{"formula": "Ag2InGaSe4", "sg": "#40", "xc": "PBE", "unit cell volume (32 atoms) [Å³]": 885.6, "volume per atom [Å³]": 27.67}
{"formula": "Na2CoF4", "sg": "#227", "xc": "r²SCAN+U", "volume of the conventional unit cell [Å³]": 734.7, "number of atoms in the cell": 56}
{"formula": "hexagonal ZrO", "sg": "#189", "xc": "TPSS", "volume of the conventional unit cell [Å³]": 77.34, "number of atoms in the cell": 6}
{"formula": "Ba2CaNbO6", "sg": "C2/m", "xc": "PBEsol", "conventional cell volume (20 atoms) [Å³]": 300.2, "volume per atom [Å³]": 15.01}
{"formula": "Ca3Cu12NiO16", "sg": "Fmm2", "xc": "r2SCAN", "cell volume V [Å³]": 1361, "number of atoms in the cell": 128}
{"formula": "Mg4HgCd11Te16", "sg": "#121", "xc": "HSEsol", "unit cell volume [Å³]": 2168, "number of formula units Z": 2}
{"formula": "SrCaGe", "sg": "Pnma", "xc": "HSE06", "unit cell volume (Z = 4) [Å³]": 370.8}
{"formula": "BaIn2Te4", "sg": "#66", "xc": "r2SCAN", "unit cell volume [Å³]": 1093, "number of formula units Z": 4, "volume per atom [Å³]": 39.05}
{"formula": "Ti3Zn", "sg": "#194", "xc": "HSE12s", "cell volume V (Z = 2) [Å³]": 130.2}
{"formula": "Li2Ca8O9", "sg": "#166", "xc": "r2SCAN", "cell volume V (hexagonal axes) [Å³]": 735.9, "number of formula units Z": 3, "volume per atom [Å³]": 12.91}
{"formula": "Ti6Pt5Cu", "sg": "#12", "xc": "r2SCAN", "volume of the unit cell [Å³]": 364.8, "number of atoms in the cell": 24}
{"formula": "LaSc2NSe2", "sg": "#164", "xc": "PBEsol", "unit cell volume [Å³]": 110.3, "number of formula units Z": 1}